| crystal | symmetry | functional | result |
|---|---|---|---|
| lanthanum fluoride selenide | P6̄m2, #187 | r2SCAN meta-GGA | elastic constant (C11) 168 GPa; elastic constant (C12) 88.2 GPa; elastic constant (C13) 33.7 GPa; elastic constant (C33) 142 GPa; elastic constant (C44) 36.6 GPa |
| Cr2NiIr2 | C2/m | r2SCAN meta-GGA | elastic constant (C46) 8.6 GPa |
| YScZr2P4 | P2/m | r2SCAN meta-GGA | elastic constant (C44) 97.2 GPa; elastic constant (C55) 97.1 GPa; elastic constant (C66) 77.4 GPa; elastic constant (C15) -30.0 GPa; elastic constant (C25) 30.2 GPa; elastic constant (C35) 0.2 GPa |
| vanadium dioxide | P1̄, #2 | r2SCAN+U | elastic constant (C44) 73.5 GPa; elastic constant (C55) 92.8 GPa; elastic constant (C66) 54.5 GPa; elastic constant (C14) 10.9 GPa; elastic constant (C15) -1.1 GPa; elastic constant (C16) 30.0 GPa |
| Sr₄AsNTe | Cmcm, #63 | r2SCAN+rVV10 | elastic constant (C44) 22.1 GPa; elastic constant (C55) 44.8 GPa; elastic constant (C66) 24.7 GPa |
| Ag3Mg2PtO6 | C2/m | r2SCAN meta-GGA | elastic constant (C46) -0.4 GPa |
| Tm₅Ru₂ | C2/c, #15 | r2SCAN meta-GGA | elastic constant (C11) 107 GPa; elastic constant (C12) 45.5 GPa; elastic constant (C13) 53.6 GPa; elastic constant (C22) 96.8 GPa; elastic constant (C23) 61.3 GPa; elastic constant (C33) 108 GPa |
| Zr3Co4Ga2 | C2/m | r2SCAN meta-GGA | elastic constant (C46) 2.8 GPa |
| SbB₂O₄F | P3₂, #145 | r2SCAN meta-GGA | elastic constant (C15) -10.1 GPa |
| BaV(PO₄)₂ | C2/m, #12 | r2SCAN+U | elastic constant (C11) 103 GPa; elastic constant (C12) 54.2 GPa; elastic constant (C13) 23.5 GPa; elastic constant (C22) 209 GPa; elastic constant (C23) 56.8 GPa; elastic constant (C33) 119 GPa |
| V4MnIr5 | P4/mmm | r2SCAN meta-GGA | elastic constant (C11) 460 GPa; elastic constant (C12) 111 GPa; elastic constant (C13) 211 GPa; elastic constant (C33) 405 GPa; elastic constant (C44) 153 GPa; elastic constant (C66) 77.2 GPa |
| Sc₃S₄ | Cmmm, #65 | r2SCAN meta-GGA | elastic constant (C11) 128 GPa; elastic constant (C12) 30.3 GPa; elastic constant (C13) 53.8 GPa; elastic constant (C22) 192 GPa; elastic constant (C23) 27.3 GPa; elastic constant (C33) 161 GPa |
| bismuth zinc titanate | Cm, #8 | r2SCAN+rVV10 | elastic constant (C44) 32.6 GPa; elastic constant (C55) 36.7 GPa; elastic constant (C66) 27.8 GPa; elastic constant (C15) 7.6 GPa; elastic constant (C25) 6.0 GPa; elastic constant (C35) 8.5 GPa |
| CrB₆H₁₆ | P1̄, #2 | r2SCAN+rVV10 | elastic constant (C24) 1.6 GPa; elastic constant (C25) -0.1 GPa; elastic constant (C26) -0.8 GPa; elastic constant (C34) -1.1 GPa; elastic constant (C35) 3.1 GPa; elastic constant (C36) 0.3 GPa |
| Ga₄Se₃S | P6₃mc, #186 | r2SCAN+rVV10 | elastic constant (C11) 108 GPa; elastic constant (C12) 28.9 GPa; elastic constant (C13) 10.2 GPa; elastic constant (C33) 34.4 GPa; elastic constant (C44) 9.2 GPa |
| Rb₃BP₂ | C2/c, #15 | r2SCAN+rVV10 | elastic constant (C11) 33.0 GPa; elastic constant (C12) 13.1 GPa; elastic constant (C13) 15.5 GPa; elastic constant (C22) 29.2 GPa; elastic constant (C23) 14.0 GPa; elastic constant (C33) 33.2 GPa |
| V₂(PO₄)₃ | P1̄, #2 | r2SCAN+U | elastic constant (C11) 144 GPa; elastic constant (C12) 10.4 GPa; elastic constant (C13) 46.9 GPa; elastic constant (C22) 133 GPa; elastic constant (C23) 43.7 GPa; elastic constant (C33) 86.5 GPa |
| MgMo6S8 | R-3 | r2SCAN meta-GGA | elastic constant (C11) 87.6 GPa; elastic constant (C12) 50.9 GPa; elastic constant (C13) 55.6 GPa; elastic constant (C33) 215 GPa; elastic constant (C44) 23.9 GPa; elastic constant (C14) 12.6 GPa |
| AgAuGa2Te4 | I-4 | r2SCAN+rVV10 | elastic constant (C16) -0.5 GPa |
| CuBS₂ | P2₁, #4 | r2SCAN meta-GGA | elastic constant (C44) 31.0 GPa; elastic constant (C55) 24.7 GPa; elastic constant (C66) 41.1 GPa; elastic constant (C15) -3.4 GPa; elastic constant (C25) 8.4 GPa; elastic constant (C35) 23.7 GPa |
| CrTiO₄(SO₄) | P1, #1 | r2SCAN meta-GGA | elastic constant (C45) 0.4 GPa; elastic constant (C46) 1.8 GPa; elastic constant (C56) -7.5 GPa |
| vanadyl molybdate | Cm, #8 | r2SCAN+U+rVV10 | elastic constant (C44) 43.9 GPa; elastic constant (C55) 53.9 GPa; elastic constant (C66) 32.7 GPa; elastic constant (C15) -6.5 GPa; elastic constant (C25) 11.2 GPa; elastic constant (C35) 0.6 GPa |
| La8Sn3Sb3 | C2 | r2SCAN+rVV10 | elastic constant (C11) 88.7 GPa; elastic constant (C12) 28.7 GPa; elastic constant (C13) 40.8 GPa; elastic constant (C22) 101 GPa; elastic constant (C23) 28.4 GPa; elastic constant (C33) 88.5 GPa |
| CaRuRhSi₂ | I4̄m2, #119 | r2SCAN meta-GGA | elastic constant (C11) 251 GPa; elastic constant (C12) 102 GPa; elastic constant (C13) 76.6 GPa; elastic constant (C33) 173 GPa; elastic constant (C44) 69.9 GPa; elastic constant (C66) 123 GPa |